We ran rev-vdW-DF2 on a BaYZn2Ge2(11-20) slab (P-3m1, trigonal) (8.5 Å film) and found that its vacuum work function is 3.53 eV.
When CrPt5 (P-62m, hexagonal) is calculated with DFT (r2SCAN) (remark: not the ground state), the E_f is -0.14 eV/atom.
When PdAuAgIn (I-4m2, tetragonal) (-2.4% biaxial strain in the (100) plane) is calculated with DFT (PBEsol) (remark: without LO-TO splitting), the top zone-centre optical mode is 179 1/cm.
When Pt_Co in CoNi2Ga3 (P4/mmm, tetragonal) (1 in 4) is calculated with PBEsol+DMFT, the maximum long-time d-shell magnetic moment in the paramagnetic phase is 0.464 μ_B and the maximum instantaneous local moment of a d shell is 1.423 μ_B.
We ran DFT (r2SCAN) on magnesium cobalt sulfide (MgCo2S4) (Fd-3m, cubic) (at 600 K) and found that its frequency at which the normalised accumulated lattice thermal conductivity reaches 50% is 72 1/cm and its frequency at which the normalised accumulated lattice thermal conductivity reaches 90% is 210 1/cm.
We ran PET-OMAD-S (machine-learned potential) on Zn4Te3Se (Amm2) (remark: doubtful: the cell is unstable against strain in DFT) and found that its polycrystalline shear modulus in the Voigt-Reuss-Hill approximation is 11.00 GPa, its Hill Young's modulus E_H is 30.61 GPa, its VRH Poisson's ratio is 0.391, its isotropic aggregate V_P is 3.385 km s⁻¹, its polycrystalline transverse sound velocity is 1.432 km s⁻¹ and its Debye temperature from elastic wave velocities is 158.8 K.
When CsAs4N3O6 (P6/mmm) is calculated with r²SCAN+D3(BJ), the E_f is -1.05 eV/atom.
When Nd3WO6(BO3) (P63, hexagonal) is calculated with DFT (r2SCAN), the specific heat capacity at constant volume c_V (T = 298 K) is 0.331 J g⁻¹ K⁻¹.